First-principles data

With DFT (r2SCAN), we obtain for Ag5BrI4 in I4/mmm a unit cell volume of 558.0 Å³ and a number of formula units Z of 2.
Calculations on rhombohedral Zr4CN3 in R-3m with DFT (PBEsol) yield a conventional cell volume (hexagonal axes, Z = 3) of 289.0 Å³.
With DFT (PBE), we obtain for chalcopyrite ZnSiP2 in I-42d a unit cell volume of 309.1 Å³ and a number of formula units Z of 4.
With DFT (r2SCAN), we obtain for rhombohedral Nb3N2 in R-3c a unit-cell volume (hexagonal axes) of 372.9 Å³ and a number of atoms in the cell of 30.
Calculations on trigonal RhPt2Sn2 in P-3m1 with SevenNet-l3i5 (machine-learned potential) yield a unit cell volume (5 atoms) of 98.38 Å³.
Calculations on tetragonal CaPtLi2 in P4/mmm with DFT (r2SCAN) yield a unit cell volume of 77.67 Å³, a number of formula units Z of 1 and a volume per atom of 19.42 Å³.
With DFT (PBEsol), we obtain for hcp Sn in P63/mmc a volume of the conventional unit cell (2 atoms) of 52.51 Å³ and a volume per atom of 26.26 Å³.
With DFT (PBEsol), we obtain for BaIrSnGe in P4/nmm a unit cell volume (8 atoms) of 209.1 Å³ and a volume per atom of 26.14 Å³.
Calculations on tetragonal BaIr2P2 in I4/mmm with PET-MAD-S 1.6 (machine-learned potential) yield a unit cell volume (10 atoms) of 200.8 Å³.
Calculations on triclinic CuBiS in P1 with DFT (r2SCAN) yield a unit cell volume (Z = 2) of 143.6 Å³.
Calculations on cubic NiPt2 in Fm-3m with revPBE yield a unit cell volume of 194.8 Å³ and a number of formula units Z of 4.
With DFT (PBEsol), we obtain for Mg2Zn3CdS2Se4 in P1 a unit cell volume (12 atoms) of 280.1 Å³ and a volume per atom of 23.34 Å³.
Calculations on hexagonal Sc3RuGa3Si2 in P-62m with DFT (r2SCAN) yield a cell volume V of 152.0 Å³ and a number of formula units Z of 1.
Calculations on CaRh3Ga2 in P6/mmm with DFT (r2SCAN) yield a cell volume (Z = 1) of 102.6 Å³.
Calculations on Nb2AuC in R-3m with DFT (LDA) yield a unit cell volume (hexagonal axes, Z = 3) of 173.4 Å³ and a volume per atom of 14.45 Å³.
With hybrid DFT (HSE06), we obtain for monoclinic Rb3GaO3 in C2/m a volume of the conventional unit cell of 569.2 Å³ and a number of formula units Z of 4.
Calculations on cubic CsRbCdZnF6 in F-43m with AM05 yield a cell volume V of 646.8 Å³ and a number of atoms in the cell of 40.
Calculations on tetragonal CaCu2GeSi in I4mm with DFT (r2SCAN) yield a unit cell volume (Z = 2) of 166.2 Å³ and a volume per atom of 16.62 Å³.
Calculations on Mg4Au4GaHg3 in P-43m with MACE-MPA-0 (machine-learned potential) yield a cell volume (12 atoms) of 273.5 Å³.
With DFT (PBEsol), we obtain for Ti4SiO in P2/m a unit cell volume of 82.70 Å³, a number of formula units Z of 1 and a volume per atom of 13.78 Å³.
With PET-OMAD-S (machine-learned potential), we obtain for cubic LiPdIn2 in Fm-3m a unit cell volume of 276.5 Å³ and a number of formula units Z of 4.
Calculations on monoclinic Ag2TiF7 in P21 with r²SCAN+U yield a unit cell volume (Z = 2) of 279.2 Å³.
Calculations on tetragonal Mn2GeS4 in I-42m with DFT (r2SCAN) (remark: doubtful: it relaxed to a cell whose proportions differ from the given one's by over 8%) yield a cell volume (Z = 2) of 320.2 Å³.
With r²SCAN+rVV10, we obtain for tetragonal K5CoO2Se in P4/mmm a volume of the conventional unit cell (Z = 1) of 240.2 Å³.
With SG4, we obtain for tetragonal PbLaN in P4/nmm a unit-cell volume of 148.6 Å³ and a number of formula units Z of 2.
Calculations on orthorhombic MgTi36InSi16N18 in Amm2 with DFT (r2SCAN) yield a conventional cell volume (Z = 2) of 1788 Å³ and a volume per atom of 12.42 Å³.
With optB88-vdW, we obtain for monoclinic CuSn2GaO4 in C2/m a cell volume (Z = 2) of 239.3 Å³.
With hybrid DFT (HSE06), we obtain for rhombohedral Be2Zn5S7 in R3m a volume of the conventional unit cell (hexagonal axes, 42 atoms) of 770.5 Å³.
With DFT (r2SCAN), we obtain for MgCdSn2O6 in R3 a unit cell volume (hexagonal axes) of 363.6 Å³, a number of atoms in the cell of 30 and a volume per atom of 12.12 Å³.
Calculations on orthorhombic KTi2F7 in Cmmm with DFT (r2SCAN) yield a unit cell volume (20 atoms) of 261.2 Å³.
With DFT (r2SCAN), we obtain for W2Re2C3 in R-3m a volume of the conventional unit cell (hexagonal axes, Z = 3) of 227.8 Å³.
With MACE-MPA-0 (machine-learned potential), we obtain for trigonal Ni2Cu in P-3m1 a conventional cell volume of 134.4 Å³ and a number of formula units Z of 4.